DFT results

| Compound | Space group | Theory | Result |
|---|---|---|---|
| rock-salt ZnO | Fm-3m | vdW-DF | unit cell volume (8 atoms) 84.09 Å³ |
| SmPdAl | Pnma | r²SCAN | unit cell volume 246.4 Å³; number of atoms in the cell 12; volume per atom 20.53 Å³ |
| monoclinic N$_2$TiZr | C2/m | GGA-PBEsol | conventional cell volume 254.7 Å³; number of atoms in the cell 24 |
| tetragonal BaPRu | P4/nmm | r2SCAN+rVV10 | cell volume V 161.5 Å³; number of formula units Z 2 |
| trigonal MgO$_2$Zn | P3m1 | vdW-DF2 | volume of the unit cell (4 atoms) 51.48 Å³ |
| ScPtNiCu | Pmmm | mBEEF | conventional cell volume (4 atoms) 55.41 Å³ |
| KTlI2 | P4/mmm | GGA-PBE | unit cell volume 160.6 Å³; number of atoms in the cell 4; volume per atom 40.14 Å³ |
| tetragonal Al$_2$CIr$_2$Ni$_4$ | P4/mmm | r²SCAN | unit cell volume (Z = 1) 105.3 Å³ |